Q: What does DFT-HSE06 give for BeCu2SiS4 in Aem2?
A: The ΔE relative to the I-42m configuration is -21.66 meV/atom.